When Na4AgAt5 (R-3m) is calculated with r2SCAN+rVV10, the Ag 4d orbital occupancy per atom is 10, the mean energy of the filled silver 4d states measured from the valence band edge is -2.78 eV, the At 6p orbital occupancy per atom is 5.6 and the mean energy of the filled astatine 6p states measured from the valence band edge is -1.60 eV. When Mg3Si9B36C (R3m) is calculated with r2SCAN + SOC (remark: The undoped crystal's own electrons and holes change the coefficient by 10 μV/K or more up to 10¹⁸ per cm³ at 900 K, and the second set's often at heavier doping and lower temperature too. Those values hang on the gap, and on giving electrons and holes the same relaxation time. r2SCAN usually makes a gap too narrow. HSE06 gives these bands a gap of 1.64 eV), the undoped thermopower at 600 K with ∇T along a is -488 μV K⁻¹, the undoped thermopower at 900 K with ∇T along a is -360 μV K⁻¹, the Seebeck coefficient along c at zero doping and T = 600 K is -453 μV K⁻¹ and the Seebeck coefficient along c at zero doping and T = 900 K is -342 μV K⁻¹.